First-principles data

| Compound | Space group | Functional | Magnetic moment [μB/atom] |
|---|---|---|---|
| NiIrSe6 | No. 2 | DFT (r2SCAN) | 0.00 |